[HSE06] Tc12NaBr25 [P-1]: calculated energy band gap = 1.8 eV
[LDA] Al2Pt2TaGe [I4/mmm]: calculated energy band gap = 0.0 eV
[HSE06] AlNi2YSr2O7 [Ima2]: calculated energy band gap = 2.8 eV
[DD-PBE0] C6H8N8O8 [C2/m], at 4.5 GPa: calculated energy band gap = 2.1 eV